{"compound": "Co7PdMn4Ga4", "space_group": "Fd-3m", "system": "far pair", "method": "r2SCAN", "remark": "doubtful: it includes the strain energy of another functional's geometry", "pair binding energy (negative = bound) [eV]": 0.269}
{"compound": "In7FeSe8", "space_group": "Cm, #8", "system": "two widely spaced dopants", "method": "BEEF-vdW", "remark": "doubtful: it includes the strain energy of another functional's geometry", "pair binding energy (negative = bound) [eV]": -0.212}
{"compound": "ZnW8N9", "space_group": "Cc", "system": "middle pair", "method": "HSE06", "remark": "doubtful: it includes the strain energy of another functional's geometry", "pair binding energy (negative = bound) [eV]": 0.453}
{"compound": "MgCd7Se4Te4", "space_group": "Cm", "system": "close pair", "method": "SCAN+rVV10", "remark": "doubtful: it includes the strain energy of another functional's geometry", "pair binding energy (negative = bound) [eV]": -0.264}